Simulation summary

compound, space group, method, result
Al2CoIr, "Fm-3m, no. 225", r²SCAN+rVV10, cell volume V 198.3 Å³; number of formula units Z 4
SrNdCrO4, I4mm, r²SCAN+U, cell volume V (Z = 2) 182.0 Å³
Co2PdSi6, "Immm, no. 71", DFT (PBE), cell volume V 249.8 Å³; number of atoms in the cell 18
Cu2InO2Se2Y, "P4mm, no. 99", r2SCAN meta-GGA, cell volume V (Z = 1) 130.5 Å³
AgAlF6Hg, "P-31c, no. 163", r2SCAN meta-GGA, cell volume V 251.5 Å³; number of atoms in the cell 18; volume per atom 13.97 Å³
Rb3GdBr6, C2, r²SCAN+rVV10, cell volume V 862.8 Å³; number of formula units Z 2
BaCaZn, "I4mm, no. 107", r2SCAN meta-GGA, cell volume V (6 atoms) 217.6 Å³
L12 In3U, -, r2SCAN meta-GGA, cell volume V (4 atoms) 99.28 Å³
AgAu6Pt, "I4/mmm, no. 139", DFT (PBEsol), cell volume V (Z = 2) 266.4 Å³; volume per atom 16.65 Å³
Ba2IrO6Rb, "P2_1/c, no. 14", r2SCAN meta-GGA, cell volume V (Z = 2) 343.0 Å³; volume per atom 17.15 Å³
MoSb2Sc6, "P-62m, no. 189", r2SCAN meta-GGA, cell volume V (Z = 1) 205.3 Å³
Bi5Ga5InP, "P3m1, no. 156", HSE06 hybrid DFT, cell volume V (12 atoms) 371.5 Å³
MgO3Zn2, "P3m1, no. 156", rigid-ion Morse (force field), cell volume V (12 atoms) 141.2 Å³
Br5CsSr2, "Immm, no. 71", r²SCAN+rVV10, cell volume V 567.7 Å³; number of atoms in the cell 16
GaAl2As2Sb, Imm2, DFT (PBEsol), cell volume V 297.0 Å³; number of formula units Z 2
Ba2Bi6Zn, "C2/m, no. 12", r²SCAN+rVV10, cell volume V 584.8 Å³; number of formula units Z 2